Compound  Space group  Case  Method  Defect's donor level, below the conduction-band bottom [eV]  Defect's acceptor level, above the valence-band top [eV]  Defect's deepest level, from the nearer band edge [eV]  Peak of the defect's emission [eV]  Defect's classical barrier to capture [eV]
Y4Al4O11  P1, no. 1  Ni-for-Al substitution  r2SCAN, against HSE06's band edges  2.46  0.62  1.11  0.37  0.03